Compound, Space group, Functional, Remark, Result
monoclinic HgK2Cl4, "C2/m, #12", SevenNet-0+D3(BJ) (machine-learned potential), doubtful: it relaxed to a cell whose proportions differ from the given one's by over 8%, conventional cell volume 393.0 Å³; number of atoms in the cell 14; volume per atom 28.07 Å³
monoclinic Zn3K2O4, "C2/c, #15", r²SCAN, -, conventional cell volume (36 atoms) 522.0 Å³
Pd8SbP2, C2/m, PET-MAD-S 1.6 (machine-learned potential), -, conventional cell volume 339.0 Å³; number of formula units Z 2
tetragonal In3Ru, "P42/mnm, #136", PET-OMAD-S (machine-learned potential), -, conventional cell volume (Z = 4) 352.1 Å³
monoclinic CaAg2I4, "C2/m, #12", vdW-DF, -, conventional cell volume 565.3 Å³; number of formula units Z 2
monoclinic GaIn7Cu8Se8S8, "C2, #5", HSEsol, -, conventional cell volume 1407 Å³; number of atoms in the cell 64
monoclinic AgSeO3, "C2/m, #12", vdW-DF-cx, -, conventional cell volume (20 atoms) 317.6 Å³
orthorhombic RhOBr, "Pmmn, #59", r²SCAN+D4, -, conventional cell volume 107.0 Å³; number of formula units Z 2